DFT results

crystal, symmetry, functional, maximum phonon frequency [cm^-1], highest longitudinal-optic mode frequency at the Brillouin zone centre [cm^-1], average phonon wavenumber [cm^-1], Debye temperature from the mean lattice vibrational frequency [K], largest phonon band gap [cm^-1], zero-point vibrational energy [meV/atom]
LuTiO3Cl, "C2/m, #12", DFT (r2SCAN), 814, 813, 326, 626, 0, 60.7